Simulation summary

Task: estimate the r2SCAN result for Nb2NiAu (P4/mmm).
Answer: conventional cell volume 62.80 Å³, number of atoms in the cell 4 and volume per atom 15.70 Å³

Q: What does PBEsol give for Zr2Ta4Mo2Si3Ge (C2)?
A: The conventional cell volume (24 atoms) is 390.9 Å³.

Q: What does SCAN give for HfTa (P4/mmm)?
A: The conventional cell volume (Z = 1) is 38.88 Å³.

Task: estimate the HSE06 result for MgBe4CdAs4 (R3m).
Answer: conventional cell volume (hexagonal axes) 493.8 Å³, number of atoms in the cell 30 and volume per atom 16.46 Å³

Task: estimate the EAM (force field) result for Al2Cu (C2/m).
Answer: conventional cell volume 162.5 Å³ and number of atoms in the cell 12

Q: What does LDA give for CdBe2Ge2 (P4/nmm)?
A: The conventional cell volume is 148.5 Å³ and the number of formula units Z is 2.

Task: estimate the revPBE result for ScAu2 (I4/mmm).
Answer: conventional cell volume (6 atoms) 113.5 Å³

Task: estimate the r2SCAN result for Ca3Cu6Al2 (Im-3m).
Answer: conventional cell volume (Z = 4) 784.1 Å³